{"formula": "Rb2PO3", "sg": "C2/m", "case": "temperature: 300", "xc": "self-consistent phonons (a learned potential corrected by r2SCAN+rVV10, on DFT's structure as the potential relaxed it when warm)", "lowest static frequency in the superlattice at 300 K by SCPH in a potential corrected to r2SCAN [cm⁻¹]": 26, "static frequency of the softest mode that doubles the cell at 300 K by SCPH in a potential corrected to r2SCAN [cm⁻¹]": 35, "static frequency of the lowest optical mode at Γ at 300 K by SCPH in a potential corrected to r2SCAN [cm⁻¹]": 46, "anharmonicity σ, with zero-point motion, at 300 K by SCPH in a potential corrected to r2SCAN": 0.22, "volume at 300 K by SCPH in a potential corrected to r2SCAN [Å³ per atom]": 19.99, "vibrational free energy at 300 K by SCPH in a potential corrected to r2SCAN [meV per atom]": 19.2}